{"compound": "tetragonal Au1 I7 Rb2", "space_group": "I4/mmm, #139", "method": "r2SCAN+rVV10", "unit cell volume [Å³]": 906.2, "number of formula units Z": 2}
{"compound": "Sr3AlZrTaO9", "space_group": "P3m1", "method": "DFT (r2SCAN)", "unit cell volume (Z = 1) [Å³]": 188.8}
{"compound": "tetragonal Ag1 Al1 Hg2 O4", "space_group": "I4̄2m, #121", "method": "PET-OMat-S (machine-learned potential)", "unit cell volume [Å³]": 250.5, "number of formula units Z": 2}
{"compound": "orthorhombic ordered MgS₀.₅Te₀.₅", "space_group": "Pmn2₁, #31", "method": "DFT (LDA)", "unit cell volume [Å³]": 217.4, "number of atoms in the cell": 8, "volume per atom [Å³]": 27.17}
{"compound": "CuPt-ordered InGaP2", "space_group": "R3m", "method": "WC", "unit cell volume (hexagonal axes) [Å³]": 277.5, "number of formula units Z": 3}
{"compound": "CuHgPCl", "space_group": "C2/m", "method": "r2SCAN+rVV10", "unit cell volume [Å³]": 363.5, "number of formula units Z": 4, "volume per atom [Å³]": 22.72}
{"compound": "tetragonal B2 C1 S1", "space_group": "I4̄2d, #122", "method": "DFT-PBEsol", "unit cell volume (16 atoms) [Å³]": 139.2, "volume per atom [Å³]": 8.702}
{"compound": "ScNi2P2", "space_group": "P-3m1", "method": "DFT-PBEsol", "unit cell volume (Z = 1) [Å³]": 70.19}
{"compound": "rhombohedral Ba4 S1 Se3", "space_group": "R3̄m, #166", "method": "DFT-PBEsol", "unit cell volume (hexagonal axes) [Å³]": 821.4, "number of formula units Z": 3, "volume per atom [Å³]": 34.23}
{"compound": "monoclinic Bi1 Pt2 Sc5", "space_group": "C2/c, #15", "method": "DFT (r2SCAN)", "unit cell volume (Z = 4) [Å³]": 686.7}
{"compound": "rhombohedral In1 Li1 Mg1 O6 Te1", "space_group": "R3, #146", "method": "DFT (r2SCAN)", "unit cell volume (hexagonal axes) [Å³]": 330.9, "number of atoms in the cell": 30, "volume per atom [Å³]": 11.03}
{"compound": "K3Ta2As", "space_group": "Cmcm", "method": "DFT (r2SCAN)", "unit cell volume (48 atoms) [Å³]": 2268}
{"compound": "tetragonal B3 In1 P4", "space_group": "I4̄2m, #121", "method": "DFT (r2SCAN)", "unit cell volume (16 atoms) [Å³]": 233.1}
{"compound": "tetragonal ordered MgCuAs₀.₇₅P₀.₂₅", "space_group": "I4mm, #107", "method": "DFT-PBEsol", "unit cell volume [Å³]": 381.2, "number of atoms in the cell": 24}
{"compound": "hexagonal B2 Ni3 Y1", "space_group": "P6/mmm, #191", "method": "hybrid DFT (HSE06)", "unit cell volume [Å³]": 65.81, "number of formula units Z": 1, "volume per atom [Å³]": 10.97}
{"compound": "orthorhombic Ag1 Se1 Tl1", "space_group": "Pnma, #62", "method": "DFT (r2SCAN)", "unit cell volume [Å³]": 297.2, "number of formula units Z": 4}
{"compound": "orthorhombic Ge1 Ta3", "space_group": "Cmcm, #63", "method": "DFT-PBEsol", "unit cell volume (Z = 4) [Å³]": 273.8}
{"compound": "tetragonal Bi2 Fe1 Hf2 Pd1", "space_group": "I4̄2d, #122", "method": "DFT (r2SCAN)", "unit cell volume (24 atoms) [Å³]": 501.4, "volume per atom [Å³]": 20.89}
{"compound": "tetragonal Cu1 Ta2 W1", "space_group": "P4/mmm, #123", "method": "DFT-PBE", "unit cell volume [Å³]": 64.77, "number of formula units Z": 1}
{"compound": "rhombohedral Ge4 O7 S1", "space_group": "R3, #146", "method": "MACE-MPA-0 (machine-learned potential)", "unit cell volume (hexagonal axes, Z = 3) [Å³]": 372.6}
{"compound": "orthorhombic Ba4 Ir2 O10 Ru1", "space_group": "Cmc2₁, #36", "method": "DFT (r2SCAN)", "unit cell volume (Z = 4) [Å³]": 1013}
{"compound": "tetragonal Ga2 N4 Sn1 Zn1", "space_group": "I4̄, #82", "method": "TM", "unit cell volume [Å³]": 199.1, "number of atoms in the cell": 16}
{"compound": "orthorhombic O1 Zn1", "space_group": "Cmc2₁, #36", "method": "PET-OMat-S (machine-learned potential)", "unit cell volume [Å³]": 99.28, "number of formula units Z": 4}
{"compound": "monoclinic B1 Ni1 Ta1", "space_group": "P2₁/m, #11", "method": "DFT (r2SCAN)", "unit cell volume [Å³]": 195.5, "number of formula units Z": 6, "volume per atom [Å³]": 10.86}